DFT results

C12H18Br4 (space group Cc); r²SCAN+rVV10; ΔH_f: -0.11 eV per atom
Re3B (space group P63/mcm); r2SCAN; ΔH_f: 0.08 eV per atom
LiSrBO3 (space group P21/c, No. 14); HSE06; ΔH_f: -2.73 eV per atom
FeTaNbO6 (space group P42nm, No. 102); r²SCAN+U; ΔH_f: -2.78 eV per atom